We ran GGA-PBEsol on KNbO3 [Amm2] and found that its volume of the unit cell (Z = 2) is 128.4 Å³. We ran GGA-PBEsol on In2PSb [R3m] and found that its unit cell volume (hexagonal axes) is 358.1 Å³, its number of formula units Z is 3 and its volume per atom is 29.84 Å³.